Calculated properties

r²SCAN predicts that the (0001) CaCu5-type LaCu5 surface (slab: large) has a r2SCAN Ead(H2O) of -0.81 eV, a r2SCAN Ead(NH3) of -0.85 eV and a r2SCAN adsorption energy difference (H2O minus NH3) of 0.037 eV. r²SCAN predicts that the (01-12) CoPdO2 delafossite surface (slab: large) has a r2SCAN Ead(H2O) of -0.98 eV, a r2SCAN Ead(NH3) of -1.40 eV and a r2SCAN adsorption energy difference (H2O minus NH3) of 0.42 eV.